Formula	Space group	Functional	Result
rhombohedral SrRh(BO3)2	R-3, rhombohedral	r²SCAN	saturation magnetisation μ_0M_s 0.10 T; spin polarization P at the Fermi energy -100 %
rhombohedral Zn6Ga8Sn	R-3, rhombohedral	r²SCAN	volume-normalised absorption cross-section of a small spherical particle in water over 400–700 nm 4.0 μm²/μm³; volume-normalised absorption cross-section of a small spherical particle in water over 700–1350 nm 1.2 μm²/μm³
RbCeAuS3	Cmcm	r²SCAN+rVV10 shifted to the HSE06 gap	long-wavelength refractive index 2.57; ε_inf 6.63; index of refraction at 589 nm 3.43; birefringence Δn at long wavelengths 0.458; birefringence value (Δn) at λ = 589 nm 1.329; direct absorption edge (α = 1 μm⁻¹) 2.02 eV
hexagonal Ta2Zn3Al	P6_3/mmc, hexagonal	r²SCAN	mean atoms-in-molecules (AIM) basin volume for Ta 17.5 Å3; mean atoms-in-molecules (AIM) basin volume for Zn 14.5 Å3; mean atoms-in-molecules (AIM) basin volume for Al 9.7 Å3